Simulation summary

At the r²SCAN+rVV10 shifted to the HSE06 gap level, Rb2ScPuS4 (space group P2/m) shows a refractive index extrapolated to infinite wavelength of 2.23, an ion-clamped dielectric constant of 4.95, a n(589 nm) of 2.40, a zero-frequency electronic birefringence Δn(0) of 0.210, a 589 nm birefringence of 0.325 and an absorption threshold for vertical transitions at α = 1 μm⁻¹ of 2.30 eV.
According to r²SCAN+rVV10, Fr4Ca3Cl10 (space group I4/mmm) has a closest Ca–Cl contact distance of 2.69 Å and a closest Fr–Cl contact distance of 3.49 Å.
According to HSE06, C4H14F6N2O6P2U2 (space group P21/c) has a calculated band gap of 3.37 eV.
According to r2SCAN, LiNd2HO3 (space group Immm) has a B/G ratio of 1.54, a longitudinal sound velocity v$_{L}$ of 6.23 km/s, a transverse sound velocity of 3.68 km/s, a mean acoustic wave velocity of 4.07 km/s, a Debye temperature of 535 K and a κ$_{min}$ of 1.5 W m-1 K-1.
According to PBEsol, Li$_{4}$PoTe (space group P4/mmm) has a highest zone-center phonon frequency of the computed cell of 388.4 cm⁻¹ and an enthalpy of mixing ΔH$_{mix}$ from the Fm$\bar{3}$m end members Li$_{2}$Po and Li$_{2}$Te of 2.120 meV per atom.
According to r2SCAN, MgSc3Zr2N6 (space group C2/m) has a visible light transmission (VLT) through a 10 nm film of 86 %, a width of the energy range where the principal components of Re ε differ in sign of 0.06 eV and an absorptive part ε$_{2}$ of the interband dielectric function averaged from 800 to 2500 nm of 1.0.
At the r²SCAN with HSE06 band edges level, Fe on In's site in In2S3 (space group I41/amd) (site 16h at 0 0.02 0.67) shows a zero-phonon line (ZPL) for electron capture at q = +1 of 1.37 eV, a relaxation energy E$_{rel}$ (electron capture, initial charge +1) of 0.50 eV, an average phonon energy for electron capture in charge state +1 of 30 meV, a S (Huang–Rhys, lower bound) for e⁻ capture at q = +1 of 16.8, a classical barrier for nonradiative electron capture in the +1 charge state of 0.38 eV and a free-to-bound emission peak (radiative electron capture, initial q = +1) of 0.87 eV.
According to MACE-MPA-0 (machine-learned potential), Au$_{6}$LiAg (space group Cmmm) (uniaxial [010] strain of +1.5%) has a volume of 17.7 Å³/atom.
According to r²SCAN+U, SrWF$_{6}$ (space group P$\bar{1}$) (remark: without LO-TO splitting) has an ω$_{max}$(Γ) of 626 cm⁻¹.
At the r²SCAN+U level, NaZnFe$_{2}$(PO$_{4}$)$_{3}$ (space group P2$_{1}$2$_{1}$2$_{1}$) shows a 3d-projected electron count per Zn site in the occupied bands of 9.9, a VBM-referenced center of mass of the occupied Zn 3d partial DOS of -3.80 eV, a 3d-projected electron count per Fe site in the occupied bands of 5.6, a VBM-referenced center of mass of the occupied Fe 3d partial DOS of -5.57 eV, a 3p-projected electron count per P site in the occupied bands of 1.0 and a VBM-referenced center of mass of the occupied P 3p partial DOS of -5.03 eV.
At the r²SCAN+rVV10 shifted to the HSE06 gap level, YAuSnTe$_{3}$ (space group Pnma) shows a refractive index n$_{a}$ at 589 nm of 5.10, a refractive index at 589 nm for light polarized along b of 5.07 and a RI at 589 nm (along c) of 5.12.
According to r²SCAN+rVV10, baddeleyite-type niobium oxynitride (space group P2$_{1}$/c) has a formation enthalpy of -2.05 eV atom⁻¹.
At the r2SCAN level, SrPbBr$_{4}$ (space group P2/m) shows a calculated band gap of 3.60 eV.
According to r2SCAN, Sr$_{8}$Cr$_{7}$WO$_{32}$ (space group P1) has a G of 28 GPa and a tensile modulus of 73 GPa.
According to r²SCAN+U, KCe$_{2}$NbO$_{6}$ (space group C2/m) has a closest Nb–O contact distance of 1.84 Å, a closest Ce–O contact distance of 2.35 Å and a closest K–O contact distance of 2.60 Å.
According to HSE06, VSe$_{3}$ (space group P2$_{1}$/m) has a calculated lowest direct bandgap of 0.11 eV.